{"compound": "Rb2RuF6", "space_group": "P-3m1", "method": "DFT (LDA)", "volume of the conventional unit cell [Å³]": 128.0, "number of formula units Z": 1}
{"compound": "C10H10Cl2HgN6O2", "space_group": "P-1", "method": "PET-OMAD-S+D3(BJ) (machine-learned potential)", "volume of the conventional unit cell (31 atoms) [Å³]": 324.0}
{"compound": "MnOsAl3", "space_group": "I4mm", "method": "DFT (r2SCAN)", "volume of the conventional unit cell [Å³]": 138.8, "number of formula units Z": 2}
{"compound": "Cs4Au3Ag", "space_group": "Pmm2", "method": "DFT-PBEsol", "volume of the conventional unit cell [Å³]": 309.1, "number of formula units Z": 1, "volume per atom [Å³]": 38.64}
{"compound": "LiTaS3", "space_group": "R3c", "method": "r²SCAN+D3(BJ)-ATM", "volume of the conventional unit cell (hexagonal axes) [Å³]": 564.5, "number of atoms in the cell": 30}
{"compound": "Ti2PTe2", "space_group": "R-3m", "method": "r²SCAN+rVV10", "volume of the conventional unit cell (hexagonal axes, Z = 3) [Å³]": 331.8}
{"compound": "PbHg6Te7", "space_group": "R3m", "method": "DFT (r2SCAN)", "volume of the conventional unit cell (hexagonal axes, Z = 3) [Å³]": 1561}
{"compound": "HfTa2W4", "space_group": "R-3m", "method": "DFT (r2SCAN)", "volume of the conventional unit cell (hexagonal axes) [Å³]": 2255, "number of atoms in the cell": 126}
{"compound": "rock-salt AlSb", "space_group": "Fm-3m", "method": "PET-OMAD-S (machine-learned potential)", "volume of the conventional unit cell [Å³]": 184.2, "number of atoms in the cell": 8}
{"compound": "ScSn2TaO6", "space_group": "Amm2", "method": "DFT-PBEsol", "volume of the conventional unit cell [Å³]": 272.3, "number of atoms in the cell": 20, "volume per atom [Å³]": 13.62}
{"compound": "CoRu2Pd", "space_group": "P4/mmm", "method": "DFT-PBEsol", "volume of the conventional unit cell (Z = 1) [Å³]": 51.31}
{"compound": "V3C", "space_group": "Pnma", "method": "hybrid DFT (HSE06)", "volume of the conventional unit cell (16 atoms) [Å³]": 170.8}
{"compound": "BaMg2Bi2", "space_group": "P-3m1", "method": "DFT (LDA)", "volume of the conventional unit cell [Å³]": 161.7, "number of atoms in the cell": 5, "volume per atom [Å³]": 32.34}
{"compound": "ScNbS4", "space_group": "P2/c", "method": "DFT-PBEsol", "volume of the conventional unit cell (Z = 2) [Å³]": 244.8}
{"compound": "Sc7Ni2Te2", "space_group": "Imm2", "method": "r²SCAN+rVV10", "volume of the conventional unit cell [Å³]": 468.8, "number of formula units Z": 2}
{"compound": "AgVF6", "space_group": "R-3", "method": "TM", "volume of the conventional unit cell (hexagonal axes) [Å³]": 312.2, "number of formula units Z": 3}
{"compound": "Hf3ZrBi2P2", "space_group": "P3m1", "method": "PET-OMat-S (machine-learned potential)", "volume of the conventional unit cell [Å³]": 173.6, "number of formula units Z": 1}
{"compound": "K2TaSbO6", "space_group": "P23", "method": "DFT (r2SCAN)", "volume of the conventional unit cell (60 atoms) [Å³]": 903.0}
{"compound": "In2GaP3", "space_group": "I-4m2", "method": "DFT-PBEsol", "volume of the conventional unit cell [Å³]": 282.5, "number of formula units Z": 2}
{"compound": "Na2MgSn", "space_group": "P63/mmc", "method": "PET-OMAD-S (machine-learned potential)", "volume of the conventional unit cell (8 atoms) [Å³]": 218.0, "volume per atom [Å³]": 27.24}
{"compound": "TaZnBi", "space_group": "I4/mmm", "method": "DFT (LDA)", "volume of the conventional unit cell [Å³]": 239.8, "number of atoms in the cell": 12}
{"compound": "Ti2GaN", "space_group": "P63/mmc", "method": "DFT-PBEsol", "volume of the conventional unit cell [Å³]": 101.3, "number of formula units Z": 2}
{"compound": "CsNb2O4", "space_group": "Pmm2", "method": "DFT (r2SCAN)", "volume of the conventional unit cell [Å³]": 226.0, "number of atoms in the cell": 14}
{"compound": "InBSb2", "space_group": "P-4m2", "method": "LAK", "volume of the conventional unit cell (4 atoms) [Å³]": 109.6}
{"compound": "CaNi2AgZn2", "space_group": "P-3m1", "method": "SevenNet-l3i5 (machine-learned potential)", "volume of the conventional unit cell [Å³]": 102.6, "number of atoms in the cell": 6, "volume per atom [Å³]": 17.10}
{"compound": "Cs2SI2Br4", "space_group": "I4/mmm", "method": "hybrid DFT (HSE06)", "volume of the conventional unit cell [Å³]": 697.4, "number of atoms in the cell": 18}
{"compound": "TaNb3N4", "space_group": "P3m1", "method": "MACE-MPA-0 (machine-learned potential)", "volume of the conventional unit cell [Å³]": 103.0, "number of formula units Z": 1, "volume per atom [Å³]": 12.87}
{"compound": "Tl2BaO2", "space_group": "R-3m", "method": "r²SCANh", "volume of the conventional unit cell (hexagonal axes) [Å³]": 346.5, "number of atoms in the cell": 15, "volume per atom [Å³]": 23.10}
{"compound": "Ag5Cu3", "space_group": "P4/mmm", "method": "PET-MAD-S 1.6 (machine-learned potential)", "volume of the conventional unit cell [Å³]": 121.2, "number of atoms in the cell": 8}
{"compound": "NaLiBaGeO4", "space_group": "I-4", "method": "hybrid DFT (HSE06)", "volume of the conventional unit cell (16 atoms) [Å³]": 220.0}
{"compound": "HgGa2O4", "space_group": "Fd-3m", "method": "HSEsol", "volume of the conventional unit cell (Z = 8) [Å³]": 637.3, "volume per atom [Å³]": 11.38}
{"compound": "Ta3V4", "space_group": "I4/mmm", "method": "hybrid DFT (HSE06)", "volume of the conventional unit cell [Å³]": 214.3, "number of formula units Z": 2}